First-principles data

Q: What does HSE06 give for Mn3CrAl4B4 (Cm)?
A: The unit-cell volume (24 atoms) is 261.5 Å³ and the volume per atom is 10.89 Å³.